Zn3In2F8 (C2/m, monoclinic) by r2SCAN+rVV10 => lattice vibrational entropy at 50 K 57 J/(mol K), lattice vibrational entropy at 100 K 142 J/(mol K), lattice vibrational entropy at 200 K 290 J/(mol K), lattice vibrational entropy at 298 K 399 J/(mol K), lattice vibrational entropy at 600 K 612 J/(mol K), lattice vibrational entropy at 1000 K 775 J/(mol K)
MnRh12Ir3 (P4/mmm, tetragonal) by DFT (r2SCAN) => formation energy relative to the convex hull 15 meV atom⁻¹, cohesive energy E_c 5.68 eV/atom, total density of states (TDOS) at E_F 1.07 per eV per atom, γ_band 40.3 mJ/(mol K²), crystal density 14.02 g/cm3, energy of formation including the spin-orbit interaction -0.069 eV/atom
pure AuGa2 by DFT (r2SCAN) => reaction volume change ΔV/V_0 (elements → compound) 1.47 %, heat of formation (ΔH_form) -65.1 kJ/mol, energy relative to competing phases -23.1 kJ/mol
TaV2N(010) slab (C2/m, monoclinic), 8.7 Å slab by PBEsol+DMFT => linear specific heat coefficient γ 7.944 mJ/(mol K²)